Calculated properties

Calculations on BiMoO4F [C2/m, no. 12] with DFT (r2SCAN) (remark: without LO-TO splitting) yield a top zone-centre optical mode of 954 cm⁻¹.
With r2SCAN + spin-orbit coupling, we obtain for electrons in ZnInGaTe2Se2 [C2] a Seebeck coefficient at 900 K and a carrier concentration of 1e+18 cm⁻³ of -502 μV K⁻¹, a Seebeck coefficient at 900 K and a carrier concentration of 1e+19 cm⁻³ of -308 μV K⁻¹ and a Seebeck coefficient at 900 K and a carrier concentration of 1e+20 cm⁻³ of -140 μV K⁻¹.
Calculations on Sc4Pt3 [R-3m, no. 166] with DFT (r2SCAN) yield an intensity reflection coefficient at 450 nm of 27 %, an intensity reflection coefficient at 550 nm of 48 %, an intensity reflection coefficient at 633 nm of 58 % and an intensity reflection coefficient at 650 nm of 59 %.
With r2SCAN+U, we obtain for Mn3O(PO4)3 [P21/m, no. 11] an electronic density of states at the Fermi level N(EF) of 0.097 per eV per atom.
With DFT (r2SCAN), we obtain for Mn2N3 [Cmc21] an E_form of 0.02 eV per atom.
Calculations on TiGeSb [P4/nmm, no. 129] with DFT (r2SCAN) yield a C11 of 206 GPa, a C12 of 70.4 GPa, a C13 of 48.9 GPa, a C33 of 219 GPa, a C44 of 83.9 GPa and a C66 of 109 GPa.
With DFT (r2SCAN), we obtain for La3Bi3O11 [Pn-3] a closest Bi–O contact distance of 2.15 angstrom and a closest La–O contact distance of 2.35 angstrom.
Calculations on Cu2NiF6 [C2/c, no. 15] with r2SCAN+U yield a V/N of 11.5 Å³ per atom.
Calculations on NbSi2O6 [P-31m, no. 162] with mBEEF yield a V/N of 9.1 Å³ per atom.
Calculations on MgZn2Se3 [P63mc, no. 186] with hybrid DFT (HSE06) yield a computed minimum direct band gap of 2.677 eV.
With DFT (r2SCAN), we obtain for the O 1s core level of ScAlO3 perovskite [Pnma] (reference: IrO2, in space group 136) a VBM-referenced binding energy (BE) of 528.17 eV, a core-electron binding energy shift (ΔCEBE) of -1.83 eV, a core-level binding energy shift due to initial-state effects of -3.88 eV and a screening correction to the initial-state core-level shift of 2.05 eV.
With r2SCAN+D3(BJ), we obtain for BaMnSi [P4/nmm, no. 129] a V/N of 29.8 Å³ per atom.